DFT results

tetragonal Cu2MgTiSe4 (I-42m) | HSE06 + spin-orbit coupling | S_undoped(900 K) -24 μV/K
cubic ErPtSb (F-43m) | HSE06 | S_undoped(600 K) 136 μV/K | S_undoped(900 K) 148 μV/K